Calculations on Hf10Ga6N (space group P-31m, #162) with r²SCAN yield a density of states at the Fermi level with spin-orbit coupling of 0.77 per eV per atom.
With r²SCAN, we obtain for CaNiIrSi2 (space group I-4m2, #119) a density of states at the Fermi level with spin-orbit coupling of 0.43 per eV per atom and a cohesion energy calculated with SO coupling of 5.28 eV/atom.